HfSiO4 (space group I41/amd), interstitial Zn by DD-RSH-CAM => (+/2+) thermodynamic transition level above the valence band edge 6.56 eV, (+/2+) thermodynamic transition level below the conduction band edge 2.36 eV
monoclinic zirconium oxide (space group #14), complex of a Ga atom occupying a Zr lattice site and a La atom occupying a Zr lattice site by HSE (remark: the host may rearrange around Ga_Zr–La_Zr(+1); a lower state of Ga_Zr–La_Zr(+1) may be missing; the host may rearrange around Ga_Zr–La_Zr(0)) => (0/+) thermodynamic transition level above the valence band edge 0.40 eV, (0/+) thermodynamic transition level below the conduction band edge 4.80 eV
orthorhombic KF·2H2O (space group #26), K vacancy by HSE (remark: further charges may be stable) => (-/0) thermodynamic transition level above the valence band edge 1.20 eV, (-/0) thermodynamic transition level below the conduction band edge 6.07 eV
hexagonal Li2Ba2SbAs (space group #187), Ba vacancy by r2SCAN+rVV10 with HSE06 band edges (remark: further charges may be stable) => (2-/-) thermodynamic transition level above the valence band edge 0.48 eV, (2-/-) thermodynamic transition level below the conduction band edge 0.87 eV
cubic yttrium(III) oxide, Zn atom occupying an Y lattice site by r²SCAN (remark: the host may rearrange around Zn_Y(+1)) => (0/+) thermodynamic transition level above the valence band edge 0.18 eV
anatase titania (space group #141), Ti vacancy by HSE (remark: the host may rearrange around v_Ti(0)) => (4-/0) thermodynamic transition level above the valence band edge 1.85 eV, (4-/0) thermodynamic transition level below the conduction band edge 1.80 eV
NaLi3SiO4 (space group I41/a), Na vacancy by r2SCAN with HSE06 band edges (remark: further charges may be stable) => (-/0) thermodynamic transition level above the valence band edge 1.73 eV, (-/0) thermodynamic transition level below the conduction band edge 4.74 eV
NbO(AsO4) (space group P4/n), As vacancy by HSE => (2+/3+) thermodynamic transition level above the valence band edge 0.56 eV, (2+/3+) thermodynamic transition level below the conduction band edge 4.27 eV, (+/2+) thermodynamic transition level above the valence band edge 1.84 eV, (+/2+) thermodynamic transition level below the conduction band edge 3.00 eV, (0/+) thermodynamic transition level above the valence band edge 2.31 eV, (0/+) thermodynamic transition level below the conduction band edge 2.52 eV
β-Y2Si2O7 (space group C2/m), Cl on O's site, site 2c at 0 0 0.5 by r2SCAN with HSE06 band edges (remark: further charges may be stable) => (-/+) thermodynamic transition level above the valence band edge 5.82 eV, (-/+) thermodynamic transition level below the conduction band edge 0.78 eV
Li4InAsO6 (space group C2), F on O's site, site 4c at 0.22 0.01 0.73 by HSE => (-/+) thermodynamic transition level above the valence band edge 3.65 eV, (-/+) thermodynamic transition level below the conduction band edge 1.24 eV
monoclinic silver sulphite (space group #14), Cd atom occupying an Ag lattice site, site multiplicity 4, Wyckoff letter e, coordinates 0.37 0.11 0.56 by DD-RSH-CAM => (0/+) thermodynamic transition level above the valence band edge 3.17 eV, (0/+) thermodynamic transition level below the conduction band edge 1.55 eV, (-/0) thermodynamic transition level above the valence band edge 3.25 eV, (-/0) thermodynamic transition level below the conduction band edge 1.47 eV
Hg2BeTe3 (space group Cmc21), I on Te's site, site 8b at 0.15 0.19 0.39 by r2SCAN+rVV10 with HSE06 band edges => (0/+) thermodynamic transition level above the valence band edge 1.21 eV, (0/+) thermodynamic transition level below the conduction band edge 0.01 eV